DFT results

Within a search for surface states (r²SCAN), zinc-blende BeSe is found to have a calculated semilocal surface band gap of 2.82 eV.
AgGaTeSe in No. 24 was studied in a search for surface states (r²SCAN) (remark: may differ on a face or cut of like energy), where its calculated semilocal surface band gap equals 0.79 eV.